Task: estimate the r2SCAN meta-GGA result for NpBa₂NaO₆ [Fm-3m, No. 225].
Answer: energy above the convex hull 0.0 meV per atom, cohesive energy Ec 5.55 eV atom⁻¹, volumetric mass density 6.69 g/cm3 and SOC-corrected formation energy -2.943 eV atom⁻¹

Q: What does r2SCAN+rVV10 give for C₁₆H₁₂N₂O₈ [P-1, No. 2]?
A: The energy above the convex hull is 406 meV per atom, the cohesive energy Ec is 5.08 eV atom⁻¹ and the volumetric mass density is 1.67 g/cm3.

Q: What does r2SCAN+U give for V₄CaSr₃O₁₂ [Cm, No. 8]?
A: The energy above the convex hull is 29 meV per atom and the volumetric mass density is 5.13 g/cm3.

Task: estimate the r2SCAN meta-GGA result for Fr2KRuF6 [Fm-3m].
Answer: energy above the convex hull 0.0 meV per atom, volumetric mass density 5.99 g/cm3 and SOC-corrected formation energy -2.629 eV atom⁻¹

Q: What does r2SCAN meta-GGA give for Ca3B6O11(OH)2 [P-1]?
A: The energy above the convex hull is 0.0 meV per atom, the cohesive energy Ec is 6.24 eV atom⁻¹ and the volumetric mass density is 2.89 g/cm3.

Task: estimate the r2SCAN+rVV10 result for Ac3SbS6 [Cmc21].
Answer: energy above the convex hull 40 meV per atom, cohesive energy Ec 5.23 eV atom⁻¹, volumetric mass density 5.60 g/cm3 and SOC-corrected formation energy -1.950 eV atom⁻¹

Task: estimate the r2SCAN+U result for Ti₂Mn₂LaSr₃O₁₂ [R-3m, No. 166].
Answer: energy above the convex hull 16 meV per atom and volumetric mass density 5.66 g/cm3

Task: estimate the r2SCAN+rVV10 result for NpCs₃Se₄ [Cmmm, No. 65].
Answer: energy above the convex hull 99 meV per atom, cohesive energy Ec 3.65 eV atom⁻¹, volumetric mass density 5.13 g/cm3 and SOC-corrected formation energy -1.399 eV atom⁻¹

Q: What does r2SCAN+rVV10 give for C₇H₁₃N₃O₅ [P2₁, No. 4]?
A: The energy above the convex hull is 317 meV per atom, the cohesive energy Ec is 4.38 eV atom⁻¹ and the volumetric mass density is 1.58 g/cm3.

Q: What does r2SCAN meta-GGA give for Fr2SiF6 [Fm-3m]?
A: The energy above the convex hull is 0.0 meV per atom, the volumetric mass density is 5.21 g/cm3 and the SOC-corrected formation energy is -3.388 eV atom⁻¹.

Q: What does r2SCAN meta-GGA give for CuNa₂As [Cmcm, No. 63]?
A: The energy above the convex hull is 0.0 meV per atom, the cohesive energy Ec is 2.70 eV atom⁻¹ and the volumetric mass density is 3.70 g/cm3.

Task: estimate the r2SCAN meta-GGA result for Cu₂TmTbO₂Se₂ [P4mm, No. 99] (remark: 4f levels left out).
Answer: energy above the convex hull 16 meV per atom and volumetric mass density 8.30 g/cm3

Q: What does r2SCAN+U give for beta-FeMoO4 [C2/m]?
A: The energy above the convex hull is 19 meV per atom and the volumetric mass density is 4.33 g/cm3.
Experimentally, it has a density of 4.368 g/cm³ (β (MnMoO4 type, monoclinic), X-ray density).

Q: What does r2SCAN+rVV10 give for Cs3LaPm2Te6 [C2/m] (remark: 4f levels left out)?
A: The energy above the convex hull is 1 meV per atom, the volumetric mass density is 5.33 g/cm3 and the SOC-corrected formation energy is -1.696 eV atom⁻¹.

Task: estimate the r2SCAN+U+rVV10 result for Fe₂AsI₈ [Cm, No. 8].
Answer: energy above the convex hull 86 meV per atom, volumetric mass density 4.74 g/cm3 and SOC-corrected formation energy -0.211 eV atom⁻¹

Task: estimate the r2SCAN+U result for WMnLaRbO₆ [P2₁, No. 4].
Answer: energy above the convex hull 0.0 meV per atom and volumetric mass density 6.96 g/cm3

Task: estimate the r2SCAN meta-GGA result for BiSr₂Rb₃O₆ [C2/m, No. 12].
Answer: energy above the convex hull 0.0 meV per atom, cohesive energy Ec 4.04 eV atom⁻¹, volumetric mass density 5.54 g/cm3 and SOC-corrected formation energy -1.909 eV atom⁻¹

Task: estimate the r2SCAN+U result for spinel calcium ferrite.
Answer: energy above the convex hull 84 meV per atom and volumetric mass density 4.20 g/cm3
Experimentally, CaFe2O4 (Pnma) has a density of 4.68 g/cm³.

Q: What does r2SCAN+rVV10 give for C₁₆H₈F₃NS₃ [P-1, No. 2]?
A: The energy above the convex hull is 270 meV per atom, the cohesive energy Ec is 5.29 eV atom⁻¹ and the volumetric mass density is 1.74 g/cm3.

Task: estimate the r2SCAN+U result for iron(II) selenate [Pnma, No. 62].
Answer: energy above the convex hull 76 meV per atom and volumetric mass density 4.24 g/cm3

Q: What does r2SCAN meta-GGA give for CrMnK₃O₈ [R3m, No. 160]?
A: The energy above the convex hull is 8 meV per atom, the cohesive energy Ec is 4.34 eV atom⁻¹ and the volumetric mass density is 2.89 g/cm3.

Task: estimate the r2SCAN+rVV10 result for K2LiCuCl6 [P21/c].
Answer: energy above the convex hull 47 meV per atom, cohesive energy Ec 3.12 eV atom⁻¹ and volumetric mass density 2.56 g/cm3

Q: What does r2SCAN meta-GGA give for YVO2(SeO3)2 [Aem2]?
A: The energy above the convex hull is 14 meV per atom, the cohesive energy Ec is 5.04 eV atom⁻¹ and the volumetric mass density is 4.57 g/cm3.
In experiments on YVO2(SeO3)2 (phase not stated), the density is 4.571 g/cm³ (orthorhombic, space group Amb2 setting, X-ray diffraction).

Q: What does r2SCAN+U give for CuNa₄TeO₆ [C2/c, No. 15]?
A: The energy above the convex hull is 0.0 meV per atom, the volumetric mass density is 4.46 g/cm3 and the SOC-corrected formation energy is -1.631 eV atom⁻¹.

Q: What does r2SCAN+rVV10 give for InTeO₃Br [P2₁/c, No. 14]?
A: The energy above the convex hull is 0.0 meV per atom, the cohesive energy Ec is 3.89 eV atom⁻¹, the volumetric mass density is 5.95 g/cm3 and the SOC-corrected formation energy is -1.348 eV atom⁻¹.

Q: What does r2SCAN meta-GGA give for HfBaOS₂ [P4/mmm, No. 123]?
A: The energy above the convex hull is 89 meV per atom, the cohesive energy Ec is 6.05 eV atom⁻¹, the volumetric mass density is 6.15 g/cm3 and the SOC-corrected formation energy is -2.617 eV atom⁻¹.

Task: estimate the r2SCAN+U result for Np₃Tl₄KO₁₂ [I4/mmm, No. 139].
Answer: energy above the convex hull 40 meV per atom and volumetric mass density 8.68 g/cm3

Q: What does r2SCAN+rVV10 give for C₂₀H₁₈Cr [P2₁/c, No. 14]?
A: The energy above the convex hull is 157 meV per atom, the cohesive energy Ec is 5.12 eV atom⁻¹ and the volumetric mass density is 1.38 g/cm3.

Q: What does r2SCAN+rVV10 give for RbHgPaCl6 [P-31c]?
A: The energy above the convex hull is 105 meV per atom, the cohesive energy Ec is 3.74 eV atom⁻¹, the volumetric mass density is 3.72 g/cm3 and the SOC-corrected formation energy is -1.923 eV atom⁻¹.

Task: estimate the r2SCAN+U result for Na2Cr(CO3)(SO4) [P21/m].
Answer: energy above the convex hull 136 meV per atom and volumetric mass density 2.66 g/cm3

Q: What does r2SCAN+U give for SrMnC₂O₆ [R-3, No. 148]?
A: The energy above the convex hull is 19 meV per atom and the volumetric mass density is 3.59 g/cm3.

Task: estimate the r2SCAN+rVV10 result for TeOF₂ [P2₁, No. 4].
Answer: energy above the convex hull 0.0 meV per atom, cohesive energy Ec 3.65 eV atom⁻¹, volumetric mass density 5.16 g/cm3 and SOC-corrected formation energy -1.850 eV atom⁻¹